DFT results

crystal, symmetry, system, method, remark, result
hexagonal YCaS2, "P63/mmc, #194", -, MS2, -, density of states within about 0.2 eV of the Fermi level 0.344 states/eV per atom
monoclinic In3BN2As2, "Cm, #8", -, vdW-DF-cx, -, density of states within about 0.2 eV of the Fermi level 0.095 states/eV per atom
orthorhombic W2Pd2TiHf, "Imm2, #44", -, r2SCAN+rVV10, -, density of states within about 0.2 eV of the Fermi level 0.951 states/eV per atom
CaIrRuSn2, I-4m2, -, vdW-DF3-opt1, -, density of states within about 0.2 eV of the Fermi level 0.561 states/eV per atom
tetragonal Ti3NbGe2, "I4mm, #107", -, vdW-DF3-opt2, -, density of states within about 0.2 eV of the Fermi level 0.767 states/eV per atom
SnGeAs2, I-42d, on the lattice of ZnGeAs2, DFT (r2SCAN), -, density of states within about 0.2 eV of the Fermi level 0.749 states/eV per atom
tetragonal CuMn4Hf5, "P4/mmm, #123", -, DFT-LDA, -, density of states within about 0.2 eV of the Fermi level 1.105 states/eV per atom; spin polarisation near the Fermi level -18.72 %; shear modulus (Hill average) 53.73 GPa; Young's modulus (Hill average) 146.1 GPa; elastic constant C11 295.9 GPa; elastic constant C12 105.8 GPa
Y7Pd2S2, -, "(010) film, about 15 Å thick (on the ordered crystal's own axes), with La for the outermost Y", DFT (PBEsol), -, density of states within about 0.2 eV of the Fermi level 1.140 states/eV per atom
AlB2-type PuB2, -, uniaxial strain ε = +3% along [0001], DFT-LDA, not the ground state, "density of states within about 0.2 eV of the Fermi level 1.830 states/eV per atom; mean Fermi velocity 1.461 10⁵ m/s; spin polarisation near the Fermi level 68.39 %; largest spin moment on one atom 3.572 μB; energy relative to the unstrained cell 10.34 meV/atom; uniaxial stress, positive in tension 10.21 GPa"
Ba2MgAgAl4, C2/m, +1.6% uniaxial strain along [010], DFT (r2SCAN), -, "density of states within about 0.2 eV of the Fermi level 0.607 states/eV per atom; uniaxial stress, positive in tension 0.999 GPa"
orthorhombic WNb, "Cmme, #67", -, hybrid DFT (HSE06), -, density of states within about 0.2 eV of the Fermi level 0.549 states/eV per atom; mean Fermi velocity 7.140 10⁵ m/s
trigonal Zr2SSeTe2, "P3m1, #156", with the lattice vectors of Mo2SSeTe2, mTASK, -, density of states within about 0.2 eV of the Fermi level 0.739 states/eV per atom
orthorhombic CuPtYLa, "Amm2, #38", -, HSEsol, -, density of states within about 0.2 eV of the Fermi level 0.599 states/eV per atom; mean Fermi velocity 4.685 10⁵ m/s
Hf2CSn MAX phase, -, under +2.25% shear between [1-100] and [0001], hybrid DFT (HSE06), -, density of states within about 0.2 eV of the Fermi level 0.287 states/eV per atom; energy relative to the unstrained cell 2.942 meV/atom; shear stress 2.398 GPa
Cu2STe, P-4m2, -, r2SCAN-L, -, density of states within about 0.2 eV of the Fermi level 0.644 states/eV per atom; mean Fermi velocity 4.518 10⁵ m/s
Heusler AlRu2Ti, "Fm-3m, #225", -, DFT-LDA, -, density of states within about 0.2 eV of the Fermi level 0.920 states/eV per atom; mean Fermi velocity 3.375 10⁵ m/s
NiCo4Ge2, R-3m, "+1.5% biaxial strain in the (0001) plane, other dimensions held", BEEF-vdW, -, density of states within about 0.2 eV of the Fermi level 0.946 states/eV per atom; spin polarisation near the Fermi level -37.54 %; largest spin moment on one atom 0.675 μB
rhombohedral Au3Ba2, "R-3m, #166", -, hybrid DFT (HSE06), -, density of states within about 0.2 eV of the Fermi level 0.434 states/eV per atom
TiNb5In2, I4/mmm, -, LDA (VWN), -, density of states within about 0.2 eV of the Fermi level 0.702 states/eV per atom
monoclinic GaB3N2P2, "Pm, #6", -, DFT (PBEsol), -, density of states within about 0.2 eV of the Fermi level 0.171 states/eV per atom
LaGa3Al4, P4/mmm, -, DFT (PBEsol), -, density of states within about 0.2 eV of the Fermi level 0.415 states/eV per atom
rhombohedral SnAlS2, "R-3m, #166", "(11-20) surface plane, 5.2 Å thick", SCAN+rVV10, -, density of states within about 0.2 eV of the Fermi level 0.380 states/eV per atom
cubic PtMoZr2, "Fm-3m, #225", -, r2SCAN+rVV10+SOC, -, density of states within about 0.2 eV of the Fermi level 0.375 states/eV per atom; mean Fermi velocity 4.187 10⁵ m/s
D022 Al3V, -, uniaxial strain ε = -1.6% along [100], DFT-LDA, -, "density of states within about 0.2 eV of the Fermi level 0.246 states/eV per atom; mean Fermi velocity 2.040 10⁵ m/s; energy relative to the unstrained cell 2.245 meV/atom; uniaxial stress, positive in tension -3.157 GPa"
tetragonal Ru2PtNiBa2Ge4, "P-4m2, #115", "(001) biaxial strain, ε_∥ = +2.25%, ε_⊥ = 0", DFT (PBEsol), -, "density of states within about 0.2 eV of the Fermi level 0.454 states/eV per atom; mean in-plane stress, positive in tension 4.214 GPa"
Sr2N2F, C2/c, -, DFT-LDA, -, density of states within about 0.2 eV of the Fermi level 0.342 states/eV per atom
cubic GaV6Sb, "Pm-3, #200", -, DFT-LDA, -, density of states within about 0.2 eV of the Fermi level 1.671 states/eV per atom
orthorhombic CoRu2W, "Pmm2, #25", -, optB88-vdW, -, density of states within about 0.2 eV of the Fermi level 0.838 states/eV per atom
alpha-ThSi2-type LaSi2, "I41/amd, #141", -, WC, -, density of states within about 0.2 eV of the Fermi level 0.472 states/eV per atom
ScZrSnC, P63mc, "(11-20) surface, 5.0 Å film", hybrid DFT (HSE06), -, density of states within about 0.2 eV of the Fermi level 0.490 states/eV per atom
trigonal Ag3Pd2Mg4, "P-3m1, #164", "(10-10) surface plane, 11.7 Å thick", DFT (r2SCAN), -, density of states within about 0.2 eV of the Fermi level 0.369 states/eV per atom
monoclinic Bi3AuPt, "P21/m, #11", -, HISS, -, density of states within about 0.2 eV of the Fermi level 0.333 states/eV per atom